Simulation summary

VO(SO4)·6H2O (space group P-1) was studied in r2SCAN+U+rVV10 shifted to the HSE06 gap, where its refractive index n (λ → ∞) equals 1.56, its ε∞ equals 2.45, its optical constant n at 589 nm equals 1.58, its Δn(λ → ∞) equals 0.141, its birefringence Δn at 589 nm equals 0.151 and its Abbe number equals 60. Experiment gives VOSO4(H2O)6 (stanleyite) a refractive index of 1.519 (orthorhombic). Within r2SCAN shifted to the HSE06 gap with spin–orbit coupling, KTlPb2Cl6 (space group R3) is found to have a refractive index n (λ → ∞) of 1.98, an ε∞ of 3.92, an optical constant n at 589 nm of 2.07, a Δn(λ → ∞) of 0.047, a birefringence Δn at 589 nm of 0.056 and an Abbe number of 13.